DFT results

compound & symmetry & case & theory & remark & result \\
\hline
I-42d ZnSiAs2(101) on I-42d ZnGeP2(101), fit 2 & - & - & r2SCAN+rVV10 with HSE06 band edges & not checked against measurements & valence-band edge of the film above that of the substrate 0.29 eV; conduction-band edge of the film above that of the substrate 0.12 eV \\
MgNiCu & Imma & - & PET-OMat-S (machine-learned potential) & - & K$_0$ 111 GPa \\
a-SnInSiO$_x$ (Sn:In:Si = 40:36:24) & - & - & r2SCAN with HSE06's shift & a learned potential made the glass & optical constant n at 633 nm 1.951 \\
Cd$_2$SnGeP$_4$(101) surface & #82 & outermost layer half a plane of P, subsurface Cd, from the bulk band edges & r2SCAN & - & surface ionization potential (IP) 5.4 eV \\